Simulation summary

| formula | space group | case | method | remark | result |
|---|---|---|---|---|---|
| CoBa₂B₂O₆ | R3̄m | +3.6% biaxial strain parallel to (0001) | mBEEF | - | spin polarisation near the Fermi level -100 %; largest spin moment on one atom 2.663 μB |
| Cr₂W₃N₅ | P6̄m2 | neutral chromium-site vacancy (V_{Cr}), 40-atom simulation cell | rMS-RPBEl | - | spin polarisation near the Fermi level 17.08 %; net spin moment of the cell 12.38 μB; largest spin moment on one atom 2.543 μB |
| SnNbS₂Se₂ | P3̄m1 | iron substituting for tin (Fe_{Sn}), 1/4 substitution | r2SCAN+rVV10 | doubtful | spin polarisation near the Fermi level -14.60 % |
| Pd₅Fe | P6̄2m | - | GGA-PBEsol | - | spin polarisation near the Fermi level -42.84 %; shear modulus (Hill average) 64.20 GPa; Young's modulus (Hill average) 174.1 GPa; elastic constant C11 297.5 GPa; elastic constant C12 163.3 GPa; elastic constant C13 140.2 GPa |